DFT results

HSE06 gives KMoO3(IO3) (space group P21/c) a calculated electronic band gap of 4.3 eV.

r²SCAN predicts that trigonal Ba3Hf2O9Y (space group P-3m1) has a Curie temperature (Tc) of 75 K, a magnetic ordering temperature in the mean-field approximation of 100 K, a θ_CW of 100 K and a bandwidth of spin-wave excitations of 702 meV.

r²SCAN predicts that tetragonal CaCdF8NaY (space group I-4m2) has a D_calc of 4.38 g/cm3, an energy relative to the most stable decomposition products of 16 meV atom⁻¹ and a crystal binding energy relative to isolated atoms of 4.96 eV atom⁻¹.

r²SCAN+rVV10 gives TaS2 (space group C2/m) an ε″ (interband, 0.5 eV) of 8.2, an ε″ (interband, 0.75 eV) of 2.8, an ε″ (interband, 1 eV) of 12, an ε″ (interband, 1.25 eV) of 22, an ε″ (interband, 1.5 eV) of 18 and an ε″ (interband, 2 eV) of 10.